r2SCAN gives Co1 Sc6 Sn2 in No. 189 a total magnetization per formula unit of 2.90 μB.

r2SCAN predicts that Ba3 Fe2 Ge2 O5 Sc2 in No. 139 has a total magnetization per formula unit of 0.00 μB.

optB86b-vdW predicts that MnWO4 in P2/c (remark: in its own antiferromagnetic order) has a total magnetization per formula unit of 0.00 μB.

r2SCAN+rVV10 predicts that Ag1 Cd4 In1 Se4 Te2 in No. 5 has a total magnetization per formula unit of 0.00 μB.

WC predicts that TiCo in Pm-3m has a total magnetization per formula unit of 0.67 μB.

LAK predicts that Mo1 Re1 S4 in No. 187 (remark: another spin order may be lower) has a total magnetization per formula unit of 1.01 μB.

r2SCAN gives Mo1 Nb4 Ta4 in No. 139 a total magnetization per formula unit of 0.00 μB.

r2SCAN+U+rVV10 gives Fe6 Ni2 O15 Te2 in No. 155 a total magnetization per formula unit of 0.00 μB.

BEEF-vdW predicts that TiAl3-type TaPd<sub>3</sub> has a total magnetization per formula unit of 0.00 μB.

PBEsol predicts that Ni2PtGa in P4/mmm has a total magnetization per formula unit of 0.61 μB.

r2SCAN+rVV10 predicts that Ba5 Bi2 Ni1 in No. 58 has a total magnetization per formula unit of 0.00 μB.

PBEsol gives Co2 Sb2 Y1 in No. 139 a total magnetization per formula unit of 1.47 μB.

r2SCAN+U predicts that Cu3 O4 in No. 83 has a total magnetization per formula unit of 0.00 μB.

PBE predicts that Na4LiIBr4 in Cmc21 has a total magnetization per formula unit of 0.00 μB.

r2SCAN predicts that Ca4SiO2 in I4/mmm (remark: the magnetic order is undecided) has a total magnetization per formula unit of 0.30 μB.

LDA+U gives F6 Nb1 V1 in No. 225 (remark: not the ground state) a total magnetization per formula unit of 2.0 μB.

r2SCAN predicts that C6 Cr23 in No. 225 (remark: the magnetic order is undecided) has a total magnetization per formula unit of 1.70 μB.

r2SCAN gives Mn3 Na1 O6 in No. 12 a total magnetization per formula unit of 8.0 μB.

PBEsol+U predicts that PrNiO3 in R-3c has a total magnetization per formula unit of 3.0 μB.

r2SCAN predicts that Fe1 Ga1 U1 in No. 38 has a total magnetization per formula unit of 1.0 μB.

r2SCAN predicts that TiVRe2 in Fm-3m has a total magnetization per formula unit of 0.00 μB.

r2SCAN+rVV10 predicts that Ag3BiTe3 in R-3 has a total magnetization per formula unit of 0.00 μB.

HSE06+D3 gives Ge1 O3 Pb1 in No. 148 a total magnetization per formula unit of 0.00 μB.

r2SCAN+rVV10 gives Ag2 In1 Sc1 in No. 225 a total magnetization per formula unit of 0.00 μB.